Simulation summary

| formula | space group | system | functional | remark | result | expt. |
|---|---|---|---|---|---|---|
| BrHg2NaO2 | P6222, hexagonal | - | r²SCAN | - | shortest Hg–O bond length 2.02 Å; shortest Na–O bond length 2.35 Å; shortest Hg–Br bond length 3.24 Å | - |
| O3Sm2 | Ia-3, cubic | - | r²SCAN | - | maximum phonon wavenumber 582 cm^-1; maximum longitudinal phonon frequency at the Gamma point 582 cm^-1; phonon band center 291 cm^-1; Debye temperature from the first moment of the phonon density of states 558 K; maximum phonon gap width Δω_max 33 cm^-1; zero-point vibrational energy (ZPVE) 54.1 meV per atom | O3Sm2 (phase not stated): Debye temperature 426 K |
| Ni3Pd2In8 | Cmmm | - | r²SCAN | - | imaginary part of the interband dielectric function at 0.5 eV 92; imaginary part of the interband dielectric function at 0.75 eV 35; imaginary part of the interband dielectric function at 1 eV 19; imaginary part of the interband dielectric function at 1.25 eV 13; imaginary part of the interband dielectric function at 1.5 eV 9.6; imaginary part of the interband dielectric function at 2 eV 12 | - |
| C34H30N4S2 | P-1 | - | r2SCAN+rVV10 | - | hole effective mass along a 1.8 m_e | - |
| Mo2N/InAlP2(110) metal-semiconductor junction | - | - | r²SCAN | - | interface energy per unit area 1.02 J/m^2 | - |
| Ce2(C3H2O6)3·6H2O | R32, rhombohedral | - | r2SCAN+rVV10 | - | net magnetic moment μ 0.0 μ_B/atom | - |
| BaMgSn | P63/mmc, hexagonal | - | r²SCAN | - | theoretical minimum vertical gap between the valence and conduction bands 0.49 eV; theoretical Eg (with SOC) 0.00 eV | - |
| Cr2O8SrTl2 | R-3m, rhombohedral | - | r²SCAN | has imaginary modes | minimum phonon frequency (negative if imaginary) -64 cm^-1; maximum phonon wavenumber 996 cm^-1; maximum longitudinal phonon frequency at the Gamma point 996 cm^-1 | - |
| In2Lu6O | Fm-3m, cubic | -1% biaxial strain in the (001) plane | PBEsol | - | volume per atom 22 Å^3/atom | - |
| OOsPY | P4/nmm, tetragonal | 189Os Mössbauer spectroscopy | r²SCAN | - | osmium isomer shift δIS (rel. to Ir-189 source) 0.48 mm/s | - |
| CdCoF6 | R-3, rhombohedral | - | r2SCAN+U | - | slope of Eg versus pressure -36.1 meV/GPa; theoretical V(dE_g/dV) 1.17 eV; theoretical direct-gap volume deformation potential aV 0.99 eV; volume scaling exponent of the magnetic moment 0.18; modulus of hydrostatic compression 32.5 GPa | - |
| CLa6N2O2 | C2/m, monoclinic | - | r²SCAN | - | lanthanum 5d occupation number per atom 1.7; barycentre of the filled part of the La 5d band referenced to the Fermi energy -2.40 eV; lanthanum 4f occupation number per atom 0.2; barycentre of the filled part of the La 4f band referenced to the Fermi energy -2.49 eV; carbon 2p occupation number per atom 3.0; barycentre of the filled part of the C 2p band referenced to the Fermi energy -1.72 eV | - |
| tripod kagome Gd3Mg2O14Sb3 | - | - | r²SCAN | - | net magnetic moment μ 0.3 μ_B/atom | - |
| AlGa3NSb3 | Pmm2, orthorhombic | - | LDA | - | density of states within about 0.2 eV of the Fermi energy 0.214 states/eV per atom | - |
| amorphous SnO2 | - | - | r2SCAN+rVV10 | a learned potential made the glass; this method failed its lab check; its conductivities tend to be low | Allen–Feldman thermal conductivity κAF at 300 K 0.780 W m-1 K-1; thermal diffusivity D at T = 300 K 0.325 mm²/s | - |
| Hg4Se2Te3Zn | I-4m2, tetragonal | -0.5% biaxial strain in the (001) plane | MACE-MPA-0 (machine-learned potential) | - | E_strained − E_unstrained 0.205 meV per atom; avg. in-plane stress (+ = tension) -0.199 GPa | - |
| ClErO4W | C2/m, monoclinic | - | r²SCAN | - | splitting of the top two valence bands 0.25 eV | - |
| Ba2As2TeO9 | P-1 | - | r²SCAN | - | main component Vzz of the EFG tensor at Te -50.7 ×10²¹ V/m²; asymmetry parameter η of the Te EFG tensor 0.09 | - |
| xifengite (Fe5Si3) | - | - | r²SCAN | - | imaginary dielectric function ε2(633 nm) 20 | - |
| Fe3O3S2Sr2 | Pbam, orthorhombic | neutral Sr vacancy (V_Sr), 40-atom cell | PBEsol | - | density of states within about 0.4 eV of the Fermi energy 0.589 states/eV per atom; spin polarization P close to the Fermi level -28.31 %; total magnetic moment per cell 42.81 μB; max. atomic spin moment ms 3.111 μB | - |
| α-Mn-type Hf5Re24 | - | - | r²SCAN | - | net magnetic moment μ 0.0 μ_B/atom | - |
| EuTl2 | P63/mmc, hexagonal | - | r²SCAN | - | N_5d(EF) of Eu in states/(eV·Eu atom) 0.19; N_4f(EF) of Eu in states/(eV·Eu atom) 0.11; N_6s(EF) of Tl in states/(eV·Tl atom) 0.029; N_6p(EF) of Tl in states/(eV·Tl atom) 0.10 | - |
| ScMnSe3 | Pnma | - | r²SCAN | - | volume per atom 21 Å^3/atom | - |
| As2Ca3P | P-62m, hexagonal | hole transport | HSE06 + SOC | - | peak relaxation-time-normalized power factor at 300 K 3.9 ×10¹⁰ W/(m K² s); peak relaxation-time-normalized power factor at 600 K 13 ×10¹⁰ W/(m K² s); peak relaxation-time-normalized power factor at 900 K 25 ×10¹⁰ W/(m K² s) | - |